First-principles data

Compound & Space group & Theory & Result \\
\hline
GeBiSbTe4 & R3m & rVV10 & cell volume V (hexagonal axes) 701.7 Å³; number of atoms in the cell 21 \\
orthorhombic Ni4AuCuSn2 & #38 & SOGGA & cell volume V 215.2 Å³; number of atoms in the cell 16 \\
orthorhombic Mg3InSn4 & #47 & DFT (PBEsol) & cell volume V 191.1 Å³; number of atoms in the cell 8 \\
tetragonal Pt4Ag & #87 & r2SCAN meta-GGA & cell volume V (Z = 2) 156.0 Å³; volume per atom 15.60 Å³ \\
TlNbO3 & R3m & MACE-MPA-0 (machine-learned potential) & cell volume V (hexagonal axes, 15 atoms) 215.6 Å³ \\
tetragonal ordered Ga0.2Al0.8As & #82 & PET-MAD-S 1.6 (machine-learned potential) & cell volume V (20 atoms) 458.2 Å³; volume per atom 22.91 Å³ \\
orthorhombic CdSnSb2 & #25 & PET-OMat-S (machine-learned potential) & cell volume V (Z = 1) 145.1 Å³; volume per atom 36.26 Å³ \\
tetragonal ordered CeMnSi0.75Ge0.25 & #107 & r2SCAN meta-GGA & cell volume V 448.0 Å³; number of atoms in the cell 24; volume per atom 18.67 Å³ \\
cubic La3ScS & #221 & MACE-MPA-0 (machine-learned potential) & cell volume V 170.9 Å³; number of formula units Z 1; volume per atom 34.17 Å³ \\
orthorhombic In3P2N & #36 & DFT (PBEsol) & cell volume V (Z = 4) 516.0 Å³ \\
monoclinic Pb2TiO3 & #8 & r2SCAN+U+rVV10 & cell volume V (156 atoms) 2454 Å³ \\
monoclinic AgPSe3 & #12 & r2SCAN meta-GGA & cell volume V 490.6 Å³; number of formula units Z 4; volume per atom 24.53 Å³ \\